Simulation summary

Task: estimate the r²SCAN shifted to the HSE06 gap result for rhombohedral CsCd(NO2)3 in R3, no. 146.
Answer: refractive index at 589 nm (across c) 1.75 and refractive index at 589 nm (along c) 1.74

Task: estimate the hybrid DFT (HSE06) result for Si on the Ga site in monoclinic ordered In0.25Ga0.75N in Cm, no. 8 (2a position with (x, y, z) = (0.5, 0, 0.5)) (remark: further charges may be stable).
Answer: transition level above valence band (+1/0) 2.16 eV and transition level below conduction band (+1/0) 0.02 eV

Task: estimate the DFT (r2SCAN) result for tetragonal MnRuRh6 in P4/mmm, no. 123.
Answer: net moment 0.00 μB per atom

Task: estimate the DFT (r2SCAN) result for the monoclinic Ca5MnO6 (131) surface in C2/m, no. 12.
Answer: surface energy 0.76 J/m²

Q: What does r²SCAN with HSE06 band edges give for a Sn vacancy defect in orthorhombic Ca2SnO4 in Imma, no. 74 (remark: further charges may be stable)?
A: The unpaired electrons (charge -4) is 0.00.

Task: estimate the DFT (r2SCAN) result for ZrRuP in Pnma.
Answer: interband ε2 (0.5 eV) 26, interband ε2 (0.75 eV) 16, interband ε2 (1 eV) 13, interband ε2 (1.25 eV) 24, interband ε2 (1.5 eV) 30 and interband ε2 (2 eV) 25

Q: What does r²SCAN+U give for monoclinic Cs2PuO2Br4 in P21/c, no. 14?
A: The other spins edge below the valence band top is 0.01 eV and the other spins edge above the conduction band bottom is 0.38 eV.

Q: What does hybrid DFT (HSE06) give for orthorhombic LaAgSe2 in P212121, no. 19?
A: The theoretical least direct gap is 2.38 eV and the theoretical band gap with spin-orbit coupling is 2.37 eV.

Q: What does hybrid DFT (HSE06) give for a neutral As vacancy defect in rhombohedral YScAsSe in R3m, no. 160 (28 atoms/cell)?
A: The density of states within about 0.4 eV of the Fermi level is 0.437 states/eV per atom.

Task: estimate the r²SCAN+rVV10 result for C8H11FeO5 in P21/m.
Answer: elastic constant (C46) -5.0 GPa

Task: estimate the hybrid DFT (HSE06) result for trigonal CsCaCl3F18 in P3, no. 143.
Answer: theoretical band gap 4.65 eV

Q: What does DFT (r2SCAN) give for monoclinic La2SiP4 in P21/m, no. 11?
A: The volume is 23.0 Å³ per atom.